Computed values

| crystal | symmetry | functional | result |
|---|---|---|---|
| SrLaMnAlO6 | F-43m | r2SCAN+rVV10 | conventional cell volume (40 atoms) 432.8 Å³ |
| Li1 O1 Pu1 Te1 | P4/nmm, #129 | r2SCAN meta-GGA | conventional cell volume (Z = 2) 163.5 Å³ |
| As1 Gd2 O8 V1 | I-4m2, #119 | r2SCAN meta-GGA | conventional cell volume (24 atoms) 327.8 Å³ |
| calcium titanate | R-3, #148 | PET-OMAD-S+D3(BJ) (machine-learned potential) | conventional cell volume (hexagonal axes) 349.3 Å³; number of formula units Z 6 |
| potassium hexabromohafnate | C2/m, #12 | GAM | conventional cell volume (18 atoms) 638.5 Å³ |
| ScAl3C3 | Pnma | r2SCAN+rVV10 | conventional cell volume (28 atoms) 323.1 Å³ |
| N2 Ta1 W1 | Imm2, #44 | r2SCAN meta-GGA | conventional cell volume 84.16 Å³; number of formula units Z 2; volume per atom 10.52 Å³ |
| Cr1 Fe3 Nb2 | P6_3/mmc, #194 | GGA-PBEsol | conventional cell volume 151.7 Å³; number of formula units Z 2 |
| Ta5 W1 | P2/m, #10 | EAM (force field) | conventional cell volume (Z = 1) 105.5 Å³ |
| 1T-zirconium diselenide | - | vdW-DF3-opt2 | conventional cell volume (3 atoms) 74.67 Å³ |
| digallium pentatelluride | Cmc2_1, #36 | HSE06+D3(BJ) | conventional cell volume (28 atoms) 830.9 Å³ |
| alpha-germanium telluride | R3m, #160 | r2SCAN+D4 | conventional cell volume (hexagonal axes, Z = 3) 167.9 Å³ |
| Bi4 Pt4 Sc3 Y1 | P-43m, #215 | r2SCAN meta-GGA | conventional cell volume 280.3 Å³; number of formula units Z 1; volume per atom 23.36 Å³ |
| Br4 Cl1 I1 Zr2 | Pm, #6 | r2SCAN+D3(BJ) | conventional cell volume 258.5 Å³; number of atoms in the cell 8 |
| Ba1 Ca1 Si1 | P4/nmm, #129 | GGA-PBE | conventional cell volume 202.4 Å³; number of atoms in the cell 6 |
| Mo5 Nb3 | P4/mmm, #123 | PET-OMAD-S (machine-learned potential) | conventional cell volume (8 atoms) 128.5 Å³; volume per atom 16.07 Å³ |
| Mg1 O3 Pb1 | R3c, #161 | MACE-MPA-0 (machine-learned potential) | conventional cell volume (hexagonal axes, Z = 6) 375.0 Å³; volume per atom 12.50 Å³ |
| BaPd2Sn2 | C2/m | GGA-PBEsol | conventional cell volume 244.7 Å³; number of formula units Z 2 |
| AlMoSCl4 | P4/n | r2SCAN+U+rVV10 | conventional cell volume (14 atoms) 311.5 Å³ |
| Nb1 Si8 W3 | P2/m, #10 | r2SCAN meta-GGA | conventional cell volume (Z = 1) 164.3 Å³ |
| B10 Bi5 O24 Tl1 | P-1, #2 | HSE06+D3 | conventional cell volume (Z = 2) 916.8 Å³ |
| MgBeZn2Se4 | R3m | r2SCAN meta-GGA | conventional cell volume (hexagonal axes) 532.7 Å³; number of atoms in the cell 24 |
| Ge2 Pd1 Pt1 Ta2 | Pmc2_1, #26 | SG4 | conventional cell volume (12 atoms) 186.9 Å³; volume per atom 15.57 Å³ |
| Cd1 Ir7 | Fm-3m, #225 | r2SCAN meta-GGA | conventional cell volume 469.3 Å³; number of atoms in the cell 32 |
| Ge1 Ni2 Si1 | Pmc2_1, #26 | GGA-PBEsol | conventional cell volume 99.65 Å³; number of atoms in the cell 8 |
| FrRbK2OBr2 | I4mm | GGA-PBEsol | conventional cell volume (14 atoms) 480.4 Å³ |
| LiCo4O8 | R-3m | r2SCAN meta-GGA | conventional cell volume (hexagonal axes, 39 atoms) 390.0 Å³ |
| Pb3Hg3SeTe5 | Cm | GGA-PBEsol | conventional cell volume 827.6 Å³; number of atoms in the cell 24 |
| perovskite SrIrO3 | Pnma, #62 | r2SCAN meta-GGA | conventional cell volume 245.5 Å³; number of atoms in the cell 20 |
| Ag3 Cl4 Li1 | P-43m, #215 | GFN1-xTB (tight binding) | conventional cell volume 197.0 Å³; number of formula units Z 1 |
| Mg1 Pd6 Te2 | P-62m, #189 | r2SCAN meta-GGA | conventional cell volume 155.2 Å³; number of formula units Z 1; volume per atom 17.25 Å³ |
| Ge1 Ti1 V1 | I4/mmm, #139 | r2SCAN meta-GGA | conventional cell volume (Z = 4) 179.7 Å³ |